Calculated properties

| crystal | space group | case | theory | remark | result |
|---|---|---|---|---|---|
| Cs3CdH5 | I4/mcm, tetragonal | negative charge carriers (e⁻) | r2SCAN + SOC | - | Seebeck coefficient (1e+18 cm⁻³ doping, 300 K) -575 μV/K; Seebeck coefficient (1e+19 cm⁻³ doping, 300 K) -378 μV/K; Seebeck coefficient (1e+20 cm⁻³ doping, 300 K) -188 μV/K; Seebeck coefficient (1e+21 cm⁻³ doping, 300 K) -51 μV/K |
| CaTi(SO4)3 | R3c, rhombohedral | negative charge carriers (e⁻) | HSE06 + SOC | The electrons are so heavy that they may hop rather than move in bands, which the calculation assumes | Seebeck coefficient (1e+18 cm⁻³ doping, 300 K) -745 μV/K; Seebeck coefficient (1e+19 cm⁻³ doping, 300 K) -547 μV/K; Seebeck coefficient (1e+20 cm⁻³ doping, 300 K) -348 μV/K; Seebeck coefficient (1e+21 cm⁻³ doping, 300 K) -144 μV/K |
| HgCdOSe | Pca21 | holes | r2SCAN + SOC | The undoped crystal's own electrons and holes change the coefficient by 10 μV/K or more up to 10²⁰ per cm³ at 300 K, up to 10²¹ at 600 K and up to 10²¹ at 900 K, and the second set's often at heavier doping and lower temperature too. Those values, of which some even have their sign reversed, hang on the overlap, and on giving electrons and holes the same relaxation time. r2SCAN can close a real gap. HSE06 gives these bands a gap of 0.16 eV | Seebeck coefficient (1e+18 cm⁻³ doping, 300 K) -36 μV/K; Seebeck coefficient (1e+19 cm⁻³ doping, 300 K) -20 μV/K; Seebeck coefficient (1e+20 cm⁻³ doping, 300 K) 96 μV/K; Seebeck coefficient (1e+21 cm⁻³ doping, 300 K) 90 μV/K |
| ordered BaTe0.5Se0.5 | R-3m, rhombohedral | holes | r2SCAN + SOC | - | Seebeck coefficient (1e+18 cm⁻³ doping, 300 K) 438 μV/K; Seebeck coefficient (1e+19 cm⁻³ doping, 300 K) 251 μV/K; Seebeck coefficient (1e+20 cm⁻³ doping, 300 K) 119 μV/K; Seebeck coefficient (1e+21 cm⁻³ doping, 300 K) 51 μV/K |
| Zn3O(SO4)2 | Cmcm | holes | r2SCAN + SOC | - | Seebeck coefficient (1e+18 cm⁻³ doping, 300 K) 611 μV/K; Seebeck coefficient (1e+19 cm⁻³ doping, 300 K) 413 μV/K; Seebeck coefficient (1e+20 cm⁻³ doping, 300 K) 223 μV/K; Seebeck coefficient (1e+21 cm⁻³ doping, 300 K) 68 μV/K |
| ZnInGaTe2Se2 | P1 | electrons | r2SCAN + SOC | - | Seebeck coefficient (1e+18 cm⁻³ doping, 300 K) -265 μV/K; Seebeck coefficient (1e+19 cm⁻³ doping, 300 K) -104 μV/K; Seebeck coefficient (1e+20 cm⁻³ doping, 300 K) -61 μV/K |
| SrTi2O5 | C2 | electrons | r2SCAN + SOC | - | Seebeck coefficient (1e+18 cm⁻³ doping, 300 K) -516 μV/K; Seebeck coefficient (1e+19 cm⁻³ doping, 300 K) -320 μV/K; Seebeck coefficient (1e+20 cm⁻³ doping, 300 K) -142 μV/K; Seebeck coefficient (1e+21 cm⁻³ doping, 300 K) -38 μV/K |
| SrYAuTe3 | P21/m, monoclinic | holes | HSE06 + SOC | - | Seebeck coefficient (1e+18 cm⁻³ doping, 300 K) 391 μV/K; Seebeck coefficient (1e+19 cm⁻³ doping, 300 K) 204 μV/K; Seebeck coefficient (1e+20 cm⁻³ doping, 300 K) 75 μV/K; Seebeck coefficient (1e+21 cm⁻³ doping, 300 K) 17 μV/K |
| SrBiO2I | Cmcm, orthorhombic | holes | HSE06 + SOC | - | Seebeck coefficient (1e+18 cm⁻³ doping, 300 K) 672 μV/K; Seebeck coefficient (1e+19 cm⁻³ doping, 300 K) 474 μV/K; Seebeck coefficient (1e+20 cm⁻³ doping, 300 K) 284 μV/K; Seebeck coefficient (1e+21 cm⁻³ doping, 300 K) 128 μV/K |
| Ca4Mg[B4O6(OH)6](CO3)2 | C2/m | electrons | HSE06 + SOC | - | Seebeck coefficient (1e+18 cm⁻³ doping, 300 K) -556 μV/K; Seebeck coefficient (1e+19 cm⁻³ doping, 300 K) -359 μV/K; Seebeck coefficient (1e+20 cm⁻³ doping, 300 K) -176 μV/K; Seebeck coefficient (1e+21 cm⁻³ doping, 300 K) -32 μV/K |
| Sr3Y2O6 | I4/mmm | electrons | r2SCAN + SOC | - | Seebeck coefficient (1e+18 cm⁻³ doping, 300 K) -380 μV/K; Seebeck coefficient (1e+19 cm⁻³ doping, 300 K) -192 μV/K; Seebeck coefficient (1e+20 cm⁻³ doping, 300 K) -58 μV/K |
| CaYCuTe2Se | Cmcm, orthorhombic | negative charge carriers (e⁻) | HSE06 + SOC | - | Seebeck coefficient (1e+18 cm⁻³ doping, 300 K) -423 μV/K; Seebeck coefficient (1e+19 cm⁻³ doping, 300 K) -230 μV/K; Seebeck coefficient (1e+20 cm⁻³ doping, 300 K) -77 μV/K |
| pseudowollastonite-type barium metagermanate | - | negative charge carriers (e⁻) | r2SCAN + SOC | - | Seebeck coefficient (1e+18 cm⁻³ doping, 300 K) -394 μV/K; Seebeck coefficient (1e+19 cm⁻³ doping, 300 K) -204 μV/K; Seebeck coefficient (1e+20 cm⁻³ doping, 300 K) -64 μV/K |
| Pb2TmSbO6 | R-3 | holes | HSE06 | - | Seebeck coefficient (1e+18 cm⁻³ doping, 300 K) 616 μV/K; Seebeck coefficient (1e+19 cm⁻³ doping, 300 K) 418 μV/K; Seebeck coefficient (1e+20 cm⁻³ doping, 300 K) 227 μV/K; Seebeck coefficient (1e+21 cm⁻³ doping, 300 K) 78 μV/K |
| BaSn2S3 | P21/m | electrons | r2SCAN + SOC | - | Seebeck coefficient (1e+18 cm⁻³ doping, 300 K) -519 μV/K; Seebeck coefficient (1e+19 cm⁻³ doping, 300 K) -321 μV/K; Seebeck coefficient (1e+20 cm⁻³ doping, 300 K) -128 μV/K |
| NaGeTaO5 | C2/c | electrons | r2SCAN + SOC | - | Seebeck coefficient (1e+18 cm⁻³ doping, 300 K) -464 μV/K; Seebeck coefficient (1e+19 cm⁻³ doping, 300 K) -270 μV/K; Seebeck coefficient (1e+20 cm⁻³ doping, 300 K) -108 μV/K; Seebeck coefficient (1e+21 cm⁻³ doping, 300 K) -46 μV/K |